Computed values

SrMg3Al in P21/m was studied in r2SCAN meta-GGA, where its absolute value of eQV_zz/h at the aluminum nucleus equals 3.01 MHz and its highest-frequency Al NQR line equals 0.812 MHz.
Within r2SCAN+U+rVV10, NaTiSnCl6 in C2/c is found to have an absolute value of eQV_zz/h at the titanium nucleus of 52.6 MHz, a highest-frequency Ti NQR line of 11.3 MHz, an EFG tensor eigenvalue Vzz for Sn of -1.76 ×10²¹ V/m² and an asymmetry parameter of the electric field gradient at Sn of 0.20.